We ran LDA on IrRbSe2 (P-3m1, trigonal) and found that its unit cell volume is 93.83 Å³, its number of formula units Z is 1 and its volume per atom is 23.46 Å³.

When Al4Pd2La3 (C2/m, monoclinic) is calculated with r2SCAN, the unit cell volume is 422.6 Å³ and the number of atoms in the cell is 18.

When In2CdS4 (I-4, tetragonal) is calculated with LDA, the unit cell volume is 335.8 Å³ and the number of atoms in the cell is 14.

When LaBiZnO4 (P21/c) is calculated with r2SCAN+rVV10, the unit-cell volume (28 atoms) is 440.7 Å³ and the volume per atom is 15.74 Å³.

When Ga2Ca2GeO7 (P21, monoclinic) is calculated with HSE06, the volume of the unit cell (24 atoms) is 326.2 Å³.

We ran r2SCAN on InCa2F7 (Aem2, orthorhombic) and found that its unit-cell volume (Z = 4) is 490.8 Å³.

When ScAsO3 (R3m, rhombohedral) is calculated with r2SCAN, the unit-cell volume (hexagonal axes) is 217.9 Å³ and the number of formula units Z is 3.

When AlFe (R-3m, rhombohedral) is calculated with PBEsol (remark: not the ground state), the volume of the conventional unit cell (hexagonal axes, 6 atoms) is 75.77 Å³.

We ran r2SCAN on NbTaLuLaO8 (P2, monoclinic) and found that its cell volume V is 154.4 Å³ and its number of formula units Z is 1.

We ran LAK on PdRh2Nb (P4/mmm, tetragonal) and found that its cell volume (4 atoms) is 62.55 Å³.

We ran r2SCAN on Mg6Sb3As (R-3m, rhombohedral) and found that its volume of the unit cell (hexagonal axes) is 822.5 Å³, its number of formula units Z is 3 and its volume per atom is 27.42 Å³.

We ran Stillinger-Weber (force field) on CdHgZn2Te4 (I-4) and found that its unit cell volume is 495.9 Å³, its number of formula units Z is 2 and its volume per atom is 31.00 Å³.

When HfO (P-62m, hexagonal) is calculated with MACE-MPA-0 (machine-learned potential), the conventional cell volume (6 atoms) is 75.65 Å³.

We ran r2SCAN+rVV10 on ZrGaTe (P-3m1, trigonal) and found that its cell volume (Z = 2) is 145.3 Å³.

We ran PBEsol on CoTi2Se4 (C2/m) and found that its unit cell volume (14 atoms) is 242.2 Å³.

We ran PBEsol on BaCaAu2As2 (P-3m1) and found that its volume of the conventional unit cell is 143.6 Å³, its number of formula units Z is 1 and its volume per atom is 23.94 Å³.